Calculated properties

| formula | space group | functional | theoretical offset of the absorption onset above the band gap [eV] | direct absorption onset at α = 10 μm⁻¹ [eV] | direct absorption coefficient at 589 nm [per μm] | ideal solar conversion efficiency of a 0.5 micron thick PV cell without phonon-assisted absorption [%] |
|---|---|---|---|---|---|---|
| V11AlSr2O22 | #38 | r2SCAN+U shifted to the HSE06 gap | 0.03 | 1.52 | 33 | 32.4 |
| MnFe2(PO4)3 | C2/c | r2SCAN+U shifted to the HSE06 gap | 0.07 | 2.57 | 0.00 | 15.9 |
| Nb3CuRbCl9 | #2 | r2SCAN shifted to the HSE06 gap | 0.03 | 1.66 | 6.2 | 26.3 |
| C20H11Br2NO2 | #2 | r2SCAN+rVV10 shifted to the HSE06 gap | 0.07 | 2.60 | 0.00 | 9.9 |
| Zn2Si2SbAs3 | #5 | r2SCAN shifted to the HSE06 gap | 0.17 | 2.43 | 2.5 | 25.8 |
| OsLiO2F2 | #14 | r2SCAN shifted to the HSE06 gap | 0.12 | 2.11 | 9.2 | 19.8 |
| MnAg2GeS4 | #82 | r2SCAN shifted to the HSE06 gap | 0.03 | 2.87 | 0.00 | 15.2 |
| AuLiBr4 | #14 | r2SCAN+rVV10 shifted to the HSE06 gap | 0.17 | 2.41 | 2.6 | 20.3 |